Calculated properties

r2SCAN gives Ba2O5W (space group Pnma, #62) a highest mode slope of 4.8 cm-1/GPa, a highest mode Gruneisen parameter of 0.50, a least Gruneisen parameter of modes from 50 cm-1 of 0.04 and a bulk modulus of 89 GPa. r2SCAN predicts that post-perovskite CaIrO3 has a Curie Weiss temperature of 199 K. r2SCAN with HSE06 band edges gives a lithium substitutional on magnesium in AsMg2P3Si2 (space group C2, #5) a transition level above valence band (0/-1) of 0.16 eV and a transition level below conduction band (0/-1) of 1.77 eV. r2SCAN gives Cr3Mo2V4 (space group P-3m1, #164) a field gradient Vzz (Mo) of -3.57 ×10²¹ V/m², a field gradient's asymmetry (Mo) of 0.00, a quadrupole coupling size (Mo) of 1.90 MHz and a highest NQR line (Mo) of 0.570 MHz.